Calculations on Sn<sub>2</sub>GeSSe<sub>5</sub> (P3m1) with DFT-LDA yield a volume of the conventional unit cell of 206.2 Å³ and a number of formula units Z of 1.
Calculations on CaYPd<sub>2</sub>As<sub>2</sub> (P-3m1) with TM yield a unit-cell volume of 121.6 Å³ and a number of atoms in the cell of 6.